DFT results

formula & space group & functional & result \\
\hline
GaMg2 & P-62m & DFT-PBEsol & conventional cell volume 177.0 Å³; number of atoms in the cell 9; volume per atom 19.66 Å³ \\
spinel Al2ZnSe4 & - & SevenNet-l3i5 (machine-learned potential) & unit-cell volume 1223 Å³; number of formula units Z 8 \\
Fe5Sn & P-3m1 & DFT-r2SCAN & conventional cell volume (6 atoms) 78.84 Å³ \\
Cd4HgSe2Te3 & R3m & Stillinger-Weber (force field) & unit cell volume (hexagonal axes) 940.3 Å³; number of atoms in the cell 30 \\
Ga3AlAs4 & Amm2 & GFN1-xTB (tight binding) & unit cell volume 374.4 Å³; number of formula units Z 2; volume per atom 23.40 Å³ \\
ZrTiO4 & P4/nbm & PET-OMAD-S (machine-learned potential) & conventional cell volume (12 atoms) 124.7 Å³ \\
MgZn6Se5Te2 & R3m & DFT-r2SCAN & cell volume (hexagonal axes, 42 atoms) 1045 Å³; volume per atom 24.89 Å³ \\
Al2Ga2As3Sb & P3m1 & PET-OMat-S (machine-learned potential) & volume of the conventional unit cell 201.1 Å³; number of atoms in the cell 8; volume per atom 25.14 Å³ \\
β-PtTi & - & SevenNet-l3i5 (machine-learned potential) & unit cell volume 32.15 Å³; number of formula units Z 1 \\
AlTl2AgF6 & Fm-3m & HISS & unit cell volume (40 atoms) 623.6 Å³ \\
Ag2ClI & R-3m & DFT-PBEsol & cell volume V (hexagonal axes) 289.3 Å³; number of formula units Z 3 \\
AuNi3Ge6 & R-3m & DFT-PBE & volume of the conventional unit cell (hexagonal axes) 487.2 Å³; number of atoms in the cell 30; volume per atom 16.24 Å³ \\